First-principles data

formula & space group & system & method & remark & result & experimental value \\
\hline
Sr2LaZn6 & P6/mmm & - & r2SCAN meta-GGA & - & real part of the relative permittivity at 633 nm -11; ε″(633 nm) 8.1 & - \\
HfTi$_2$Pd$_2$ & I4/mmm & - & r2SCAN meta-GGA & - & V/N 17 Å³/atom & - \\
MnGe & P6/mmm & - & DFT (PBEsol) & - & spin-resolved e-ph coupling parameter λ (minority spin) 0.30; λ$_{tr}$ (minority spin) 0.33 & - \\
KInCl$_2$ & P4/mmm & - & r2SCAN+rVV10 shifted to the HSE06 gap & - & calculated absorption threshold measured from the band-gap energy 0.03 eV; photon energy at which the direct absorption coefficient reaches 10 μm⁻¹ 3.11 eV; direct-transition absorption coefficient α(589 nm) 0.00 per μm; theoretical maximum power conversion efficiency of a 0.5 μm thick solar cell from direct absorption 17.0 % & - \\
KNaLiAs & R3m & - & DFT (PBEsol) & - & elastic modulus C$_{44}$ 6.48 GPa; Poisson's ratio (Hill) 0.223; polycrystalline longitudinal sound velocity 3.815 km/s; polycrystalline transverse sound velocity 2.278 km/s; Debye characteristic temperature from elastic data 248.3 K & - \\
C$_{15}$H$_{15}$FN$_4$O$_4$ & P$\bar{1}$ & - & r2SCAN+rVV10 & - & distance to the convex hull 214 meV/atom; atomization energy per atom 5.00 eV/atom; volumetric mass density 1.56 g/cm^3 & - \\
Ag$_2$CrF$_6$ & P$\bar{1}$ & - & r2SCAN+U & may be too low, without LO-TO splitting & maximum phonon frequency 605 cm-1 & - \\
RbCoPuS$_3$ & Cmcm & - & r2SCAN meta-GGA & - & E$_f$ -1.5 eV/atom & - \\
Nb$_3$SeBr$_4$Cl$_3$ & P3m1 & - & r2SCAN + spin-orbit coupling & - & spin splitting of the valence band 4 meV; spin-orbit-induced spin splitting in the conduction band 0.00 meV & - \\
Sr$_3$TiVO$_7$ & I4mm & - & r2SCAN+U and PBEsol+U & - & ε$_∞$ 5.63; ionic dielectric constant 65.3; refractive index 2.37; birefringence 0.046; optical reflectivity at photon energies below E$_g$ 0.166; α$_e$ 22.2 Å³ per formula unit & - \\
RbAsS3 & P21 & - & r2SCAN+rVV10 & - & barycentre of the filled part of the S 3p band referenced to the valence band edge E$_v$ -2.68 eV & - \\
cobalt monosilicide & P6$_3$/mmc & - & MS-B86bl & doubtful: it includes the strain energy of another functional's geometry & E$_f$ -0.3 eV/atom & CoSi (P213): formation enthalpy -100 kJ/mol (298 K) \\
TaVNiPt & Pmmm & - & r2SCAN meta-GGA & - & abs. cross section per particle volume (small sphere in water, 400–700 nm) 13 μm²/μm³; abs. cross section per particle volume (small sphere in water, 700–1350 nm) 3.9 μm²/μm³ & - \\
NbW$_2$S$_4$ & C2/m & - & r2SCAN meta-GGA & - & lowest q = 0 optical phonon frequency ν$_{opt}$ (minus sign if imaginary) 136.3 cm-1 & - \\
BiSnTe & P$\bar{3}$m1 & - & r2SCAN+rVV10 & - & volumetric mass density 7.80 g/cm^3; energy above the lowest-energy combination of other phases 44 meV/atom; atomization energy per atom 2.98 eV/atom; DOS at the Fermi level 0.01 per eV per atom & - \\
Na$_4$LiReO$_6$ & C2/m & - & r2SCAN + spin-orbit coupling & - & spin splitting of the valence band 0.00 meV; linear-in-k valence-band spin-splitting parameter 0.00 eV Å; spin-orbit-induced spin splitting in the conduction band 0.00 meV; spin-splitting strength α in the conduction band 0.00 eV Å & - \\
Y$_3$Rh$_2$Ir$_7$ & R$\bar{3}$m & - & r2SCAN meta-GGA & - & average Bader charge of Y 1.80 e; average Bader charge of Rh -0.28 e; average Bader charge of Ir -0.69 e & - \\
NaGaNb(PO$_4$)$_3$ & R3c & - & r2SCAN + spin-orbit coupling & - & r2SCAN-calculated gap including spin-orbit effects 3.15 eV & - \\
Ca$_2$LaTaN$_4$ & Pmn2$_1$ & conduction electrons & HSE06 + spin-orbit coupling & - & thermopower S with 1e+18 carriers/cm³ at room temperature -512 uV/K; thermopower S with 1e+19 carriers/cm³ at room temperature -316 uV/K; thermopower S with 1e+20 carriers/cm³ at room temperature -137 uV/K; thermopower S with 1e+21 carriers/cm³ at room temperature -42 uV/K & - \\
Fm$\bar{3}$m YSb(100) on top of F$\bar{4}$3m InAs(100) & - & - & r2SCAN+rVV10 with HSE06 band edges & this method failed a lab check: a barrier's change between two metals on one substrate & n-type Schottky barrier height -0.02 eV; p-type Schottky barrier height 0.31 eV & - \\
Mg4S2SeTe & Amm2 & - & PET-OMat-S+D3(BJ) (machine-learned potential) & - & lowest q = 0 optical phonon frequency ν$_{opt}$ (minus sign if imaginary) 34.96 cm-1 & - \\
La$_4$NiSb & P2$_1$/m & - & r2SCAN meta-GGA & - & magnetization M 0.0 Bohr magnetons per atom & - \\
Ti$_2$AlGe$_3$ & Amm2 & - & r2SCAN meta-GGA & - & average Bader charge of Ti 1.22 e; average Bader charge of Al 1.01 e; average Bader charge of Ge -1.15 e & - \\
NaZr4Se8 & R-3m & - & r2SCAN meta-GGA & - & bulk modulus B$_0$ 25 GPa & - \\